We ran EAM (force field) on NiCu3 [Pm-3m, cubic] and found that its cell volume is 46.44 Å³ and its number of formula units Z is 1.

We ran DFT-PBEsol on Mo3N2 [R3m, rhombohedral] and found that its volume of the unit cell (hexagonal axes, 15 atoms) is 164.4 Å³.

When olivine Co2SiO4 is calculated with DFT-r2SCAN, the unit cell volume (Z = 4) is 292.6 Å³ and the volume per atom is 10.45 Å³.

When Cu4ClI3 [Cm, monoclinic] is calculated with PET-OMat-S+D3(BJ) (machine-learned potential), the volume of the unit cell is 391.9 Å³ and the number of atoms in the cell is 16.

When CaTi2N3 [Immm, orthorhombic] is calculated with DFT-PBEsol, the unit cell volume (12 atoms) is 139.3 Å³.

We ran r²SCAN+rVV10 on Pt2Se [P-1] and found that its cell volume V (24 atoms) is 423.4 Å³ and its volume per atom is 17.64 Å³.

We ran DFT-r2SCAN on SrMo6Se8 [R-3] and found that its volume of the conventional unit cell (hexagonal axes) is 980.1 Å³ and its number of atoms in the cell is 45.

When ScRhIr2Au2 [C2/m, monoclinic] is calculated with DFT-r2SCAN, the unit cell volume (Z = 8) is 760.3 Å³.

We ran DFT-r2SCAN on Hf2MnPt9 [I4/mmm, tetragonal] (remark: not the ground state) and found that its unit cell volume (Z = 4) is 755.8 Å³.

We ran PET-OMat-S (machine-learned potential) on Ti2CN [P4/mmm, tetragonal] and found that its unit cell volume is 39.52 Å³ and its number of formula units Z is 1.

We ran SevenNet-l3i5 (machine-learned potential) on Na2LiNbO4 [P-6m2, hexagonal] and found that its unit-cell volume (8 atoms) is 106.1 Å³.

We ran r²SCAN+rVV10 on AlGe8Sb [Imm2, orthorhombic] and found that its cell volume (20 atoms) is 478.4 Å³.

We ran DFT-PBEsol on TiTa2Si6 [C222, orthorhombic] and found that its volume of the unit cell (Z = 2) is 254.7 Å³.

We ran DFT-HSE06 on Ga3AlAs2Sb2 [P3m1] and found that its volume of the unit cell (8 atoms) is 206.9 Å³.

When TiN [F-43m, cubic] is calculated with revPBE, the unit-cell volume is 98.71 Å³, the number of formula units Z is 4 and the volume per atom is 12.34 Å³.

When Li2Ba2BeAs4 [Ibam, orthorhombic] is calculated with r²SCAN+rVV10, the volume of the conventional unit cell (36 atoms) is 805.0 Å³.